PBEsol run on Pb2Zn3SeTe4 (space group Immm) finished: computed electronic band gap = 0.00 eV